LDA run on KBC (space group P-6m2) (remark: doubtful: the gap is so narrow that the bands may be crossed or inverted) finished: computed minimum direct band gap = 0.969 eV